compound; symmetry; system; theory; result
4H-CSi; -; complex formed by carbon-site fluorine and silicon-site vanadium; HSE06; "complex binding energy (Fermi energy at mid-gap, positive if bound) 1.13 eV; complex binding energy (Fermi energy at the conduction band edge, positive if bound) 1.73 eV; complex binding energy (neutral pair from neutral constituents, positive if bound) 2.42 eV"
defect chalcopyrite CdAl2S4; I-4; -; r2SCAN; "average vibrational frequency of the cadmium atoms 98 1/cm; average vibrational frequency of the aluminum atoms 332 1/cm; average vibrational frequency of the sulfur atoms 258 1/cm"